Simulation summary

Ge2Sb2Te5(0001) (P-3m1) covered by ZnS(110) (F-43m) was studied in r2SCAN+rVV10 with HSE06 band edges, where its valence offset (film less substrate) equals -1.85 eV and its conduction offset (film less substrate) equals 1.22 eV.

HfSe3(001) (P2_1/m) covered by CuInS2(110) (I-42d) was studied in r2SCAN+rVV10 with HSE06 band edges, where its valence offset (film less substrate) equals -0.326 eV and its conduction offset (film less substrate) equals 0.0359 eV.

Within r2SCAN+rVV10 with HSE06 band edges, AgAlS2(103) (I-42d) covered by Ag2ZnSnS4(103) (I-42m) is found to have a valence offset (film less substrate) of 0.531 eV and a conduction offset (film less substrate) of -1.34 eV.

F-43m InAs(110) on P-4m2 InGaAs2(112) [zincblende (110)], fit 2 was studied in r2SCAN+rVV10 (remark: not checked against measurements), where its valence offset (film less substrate) equals -0.06 eV and its conduction offset (film less substrate) equals -0.26 eV.

SrTiO3(110) (Pm-3m) covered by CaSnO3(10-14) (R-3) was studied in r2SCAN+rVV10 with HSE06 band edges, where its valence offset (film less substrate) equals -0.488 eV and its conduction offset (film less substrate) equals 0.980 eV.

Within r2SCAN+rVV10 with HSE06 band edges, Si2N2O(100) (Cmc2_1) covered by TaVO5(100) (Pnma) is found to have a valence offset (film less substrate) of -0.19 eV and a conduction offset (film less substrate) of -3.34 eV.

Within r2SCAN+rVV10 with HSE06 band edges, R-3m RbNdS2(10-14) on I-42d CuInSe2(110) (remark: 4f levels left out) is found to have a valence offset (film less substrate) of -0.774 eV and a conduction offset (film less substrate) of 1.56 eV.

Within r2SCAN+rVV10 with HSE06 band edges, AgAlSe2(110) (I-42d) covered by AgGaSe2(110) (I-42d), coincidence cell 2 (remark: not checked against measurements) is found to have a valence offset (film less substrate) of 0.33 eV and a conduction offset (film less substrate) of -0.59 eV.

Y3TaO7(010) (C222_1) covered by SnO(001) (P4/nmm) was studied in r2SCAN+rVV10 with HSE06 band edges, where its valence offset (film less substrate) equals 2.64 eV and its conduction offset (film less substrate) equals -2.19 eV.

Within r2SCAN+rVV10 with HSE06 band edges, CuCl(110) (F-43m) covered by MgS(100) (Fm-3m) is found to have a valence offset (film less substrate) of -0.924 eV and a conduction offset (film less substrate) of 0.547 eV.

P63/mmc GaS(0001) on I4/mmm La2O2Te(101) was studied in r2SCAN+rVV10 with HSE06 band edges, where its valence offset (film less substrate) equals -1.84 eV and its conduction offset (film less substrate) equals -2.18 eV.

SnO2(110) (P4_2/mnm) covered by KMgF3(110) (Pm-3m), coincidence cell 2 was studied in r2SCAN+rVV10 with HSE06 band edges, where its valence offset (film less substrate) equals -2.86 eV and its conduction offset (film less substrate) equals 4.08 eV.

Within r2SCAN+rVV10 with HSE06 band edges, CuAlO2(01-12) (R-3m) covered by ZnTe(110) (F-43m) is found to have a valence offset (film less substrate) of 0.99 eV and a conduction offset (film less substrate) of -0.48 eV.

AlInP2(112) (P-4m2) [zincblende (110)] covered by CuInSe2(110) (I-42d), coincidence cell 2 was studied in HSE (remark: not checked against measurements), where its valence offset (film less substrate) equals 0.37 eV and its conduction offset (film less substrate) equals -1.08 eV.

Within r2SCAN+rVV10 with HSE06 band edges, Bi2Te2Se(0001) (R-3m) covered by TeO2(110) (P4_12_12) is found to have a valence offset (film less substrate) of -0.771 eV and a conduction offset (film less substrate) of 3.06 eV.

Fd-3m Si(100) on I41/a CaMoO4(001) was studied in r2SCAN+rVV10 with HSE06 band edges, where its valence offset (film less substrate) equals 3.67 eV and its conduction offset (film less substrate) equals -0.0383 eV.

SrMg2N2(10-11) (P-3m1) covered by CdS(11-20) (P6_3mc) was studied in r2SCAN+rVV10 with HSE06 band edges, where its valence offset (film less substrate) equals -1.54 eV and its conduction offset (film less substrate) equals -2.29 eV.

Within r2SCAN+rVV10 with HSE06 band edges, P-3m1 SnSe2(0001) on Fd-3m Si(111) is found to have a valence offset (film less substrate) of -0.303 eV and a conduction offset (film less substrate) of -0.150 eV.

Within r2SCAN+rVV10 with HSE06 band edges, BN(0001) (P6_3/mmc) covered by RbLaO2(0001) (R-3m) is found to have a valence offset (film less substrate) of 4.14 eV and a conduction offset (film less substrate) of 3.37 eV.

Ta3N5(001) (Cmcm) covered by RuP2(001) (Pnnm), coincidence cell 2 was studied in r2SCAN+rVV10 with HSE06 band edges, where its valence offset (film less substrate) equals 1.45 eV and its conduction offset (film less substrate) equals 0.256 eV.

BiVO4(010) (C2/c) covered by ScN(100) (Fm-3m) was studied in r2SCAN+rVV10 with HSE06 band edges, where its valence offset (film less substrate) equals 2.13 eV and its conduction offset (film less substrate) equals -0.0872 eV.

Within r2SCAN+rVV10 with HSE06 band edges, Ge(110) (Fd-3m) covered by KMgH3(110) (Pm-3m), coincidence cell 2 is found to have a valence offset (film less substrate) of -3.35 eV and a conduction offset (film less substrate) of -0.400 eV.

P63/mmc BN(0001) on R-3m KHoS2(0001) was studied in r2SCAN+rVV10 with HSE06 band edges (remark: 4f levels left out), where its valence offset (film less substrate) equals -4.79 eV and its conduction offset (film less substrate) equals -2.46 eV.

La2O2Se(01-11) (P-3m1) covered by NbFeSb(110) (F-43m) was studied in r2SCAN+rVV10 with HSE06 band edges, where its valence offset (film less substrate) equals 1.19 eV and its conduction offset (film less substrate) equals -0.811 eV.

Within r2SCAN+rVV10 with HSE06 band edges, Fm-3m K2S(110) on F-43m BN(110) is found to have a valence offset (film less substrate) of 0.631 eV and a conduction offset (film less substrate) of -1.81 eV.

Ge(110) (Fd-3m) covered by CaF2(110) (Fm-3m), coincidence cell 2 was studied in r2SCAN+rVV10 with HSE06 band edges, where its valence offset (film less substrate) equals -6.57 eV and its conduction offset (film less substrate) equals 2.26 eV.

MoTe2(0001) (P6_3/mmc) covered by Cu3AsS4(010) (Pmn2_1) was studied in r2SCAN+rVV10 with HSE06 band edges, where its valence offset (film less substrate) equals 0.07 eV and its conduction offset (film less substrate) equals -0.17 eV.

Within r2SCAN+rVV10 with HSE06 band edges, P-3m1 MgBr2(0001) on R-3m Ba3V2O8(0001), fit 2 is found to have a valence offset (film less substrate) of -2.32 eV and a conduction offset (film less substrate) of -2.20 eV.

Within r2SCAN+rVV10 with HSE06 band edges, Cmc21 BaZnF4(010) on P63/mmc WSe2(0001) is found to have a valence offset (film less substrate) of -4.13 eV and a conduction offset (film less substrate) of 1.62 eV.

Within r2SCAN+rVV10 with HSE06 band edges, CuGaS2(110) (I-42d) covered by CdF2(110) (Fm-3m) is found to have a valence offset (film less substrate) of -4.10 eV and a conduction offset (film less substrate) of -1.06 eV.

Within r2SCAN+rVV10 with HSE06 band edges, I4mm BaSrTi2O6(110) [perovskite (100)] on P42/nmc ZrO2(001) is found to have a valence offset (film less substrate) of 0.987 eV and a conduction offset (film less substrate) of -1.40 eV.

Zn3Mo2O9(001) (P2_1/m) covered by SrY2O4(101) (Pnma) was studied in r2SCAN+rVV10 with HSE06 band edges, where its valence offset (film less substrate) equals -0.15 eV and its conduction offset (film less substrate) equals 0.75 eV.